Crystal & Space group & System & Theory & Result \\
\hline
full-Heusler TiCo$_{2}$Ge(1 1 1) & - & outermost layer Ti, subsurface Co and, on the other side, outermost layer Co, subsurface Ge & r²SCAN & average surface energy 2.54 J m-2; average isotropic surface stress (positive = tensile) 2.9 N/m \\
Au$_{2}$BaSiTe$_{4}$(0 1 1) & I222 & outermost layer half a layer of Ba, subsurface Te & r²SCAN+rVV10 & average surface energy 0.42 J m-2; average isotropic surface stress (positive = tensile) 0.2 N/m \\
Zn$_{3}$Ca$_{5}$(1 1 0) & I4/mcm & outermost layer Zn, subsurface 2 Ca and, on the other side, outermost layer Ca$_{4}$Zn$_{2}$, subsurface Zn & r²SCAN & average surface energy 0.72 J m-2; average isotropic surface stress (positive = tensile) 0.3 N/m \\
Al$_{3}$Ca$_{8}$(0 0 1) & P-1 & outermost layer half a layer of Ca, subsurface Ca and, on the other side, outermost layer half a layer of Ca, subsurface 3 Ca & r²SCAN & average surface energy 0.64 J m-2; average isotropic surface stress (positive = tensile) 0.8 N/m \\
RuPr$_{3}$O$_{7}$(1 0 0) & Amm2 & outermost layer 2 O, subsurface PrRu and, on the other side, outermost layer Pr$_{2}$O$_{3}$, subsurface 2 O & r²SCAN & average surface energy 1.23 J m-2; E$_{SS}$ − E$_{V}$ (filled surface states) 0.74 eV; average isotropic surface stress (positive = tensile) 0.2 N/m \\